CuLa2LiO2Se2 (P-4m2, tetragonal) was studied in MACE-MPA-0 (machine-learned potential), where its unit cell volume equals 149.0 Å³ and its number of formula units Z equals 1.